Task: estimate the r2SCAN+rVV10 result for tetragonal Ti$_5$Se$_4$(100)/cubic copper tantalum telluride (110).
Answer: shortest film–substrate distance 2.52 Å and interface dipole (ID) -1.03 eV

Q: What does a dielectric-dependent hybrid + SOC give for PbTiO3/Ba0.5Sr0.5GeO3 on PbTiO3(001) (remark: this method failed a lab check: barrier for electrons)?
A: The conduction-band offset (second layer minus the first layer) is -2.108 eV.

Task: estimate the PBEsol+DMFT result for Sc3FeGa3Ge2 [P-62m] (-2% biaxial strain in the (10-10) plane).
Answer: largest lasting magnetic moment of any d shell in the paramagnetic regime 0.341 μB, largest unscreened (instantaneous) d-shell local moment 1.742 μB and mass enhancement m*/m 1.171

Task: estimate the r2SCAN result for rock-salt CaTe [Fm$\bar{3}$m].
Answer: calculated smallest direct band-gap energy E$_g$,dir 3.03 eV

Q: What does r2SCAN give for SrNiPt2Ga4 [R-3m]?
A: The Re ε$_r$ at 633 nm wavelength is -1.2 and the imaginary part of the dielectric constant at a wavelength of 633 nm is 14.

Q: What does r2SCAN+rVV10 give for SrBaAs$_2$ [Cm]?
A: The plasma frequency ω$_p$ is 0.23 eV, the Fermi velocity v$_F$ (rms) is 2.05 ×10⁵ m/s, the lowest plasma frequency ω$_p$ is 0.17 eV and the highest plasma frequency ω$_p$ in any direction is 0.29 eV.

Q: What does r2SCAN+rVV10 give for a MgSr$_2$TeO$_6$(111) slab [C2/m]?
A: The γ$_{surf}$ is 1.57 J/m^2.

Task: estimate the r2SCAN result for Cu$_3$Pd$_4$La$_2$ [Cmce].
Answer: partial DOS of La 5d states at E$_F$ per eV and La atom 0.64, partial DOS of La 4f states at E$_F$ per eV and La atom 0.049, partial DOS of Pd 4d states at E$_F$ per eV and Pd atom 0.12 and partial DOS of Cu 3d states at E$_F$ per eV and Cu atom 0.088

Q: What does r2SCAN with HSE06 band edges give for a tin-on-bismuth substitution in Bi$_2$Ba$_2$O$_5$ [P2$_1$/c]?
A: The zero-phonon transition energy for hole capture by the q = -1 defect is 1.48 eV, the relaxation energy for hole capture in charge state -1 is 0.85 eV, the avg. phonon energy (h⁺ capture at q = -1) is 36 meV, the Huang–Rhys factor (lower bound) for hole capture in the -1 charge state is 23.8, the ΔE$_b$ (classical, nonradiative hole capture, q = -1) is 0.12 eV and the luminescence peak if a centre of charge -1 captures a hole radiatively is 0.63 eV.

Task: estimate the PBEsol result for ZrTa2Fe3 [P4/mmm].
Answer: atomic volume 14.4 A^3/atom

Q: What does r2SCAN+rVV10 give for Ce$_2$BaSe$_3$ [P$\bar{3}$m1]?
A: The average Bader charge of Ba is 1.30 e, the average Bader charge of Ce is 1.56 e and the average Bader charge of Se is -1.48 e.

Task: estimate the r2SCAN result for KYRuH6 [F-43m].
Answer: electron effective mass 0.80 m0

Q: What does LDA give for an In$_6$Y(100) slab [P4/nbm] (9.8 Å film)?
A: The work function φ is 4.16 eV.

Q: What does r2SCAN give for InNbCo$_2$ [P4/mmm]?
A: The interband imaginary permittivity ε″ at 0.5 eV is 25, the interband imaginary permittivity ε″ at 0.75 eV is 20, the interband imaginary permittivity ε″ at 1 eV is 26, the interband imaginary permittivity ε″ at 1.25 eV is 30, the interband imaginary permittivity ε″ at 1.5 eV is 21 and the interband imaginary permittivity ε″ at 2 eV is 25.

Task: estimate the MACE-MPA-0 (machine-learned potential) result for GaIn$_7$S$_8$ [Pm].
Answer: ΔE$_f$ -0.50 eV/atom

Task: estimate the r2SCAN+rVV10 result for PaCaLiS$_4$ [Imma].
Answer: calculated smallest direct band-gap energy E$_g$,dir 1.87 eV and calculated band-gap energy (incl. SOC) 1.70 eV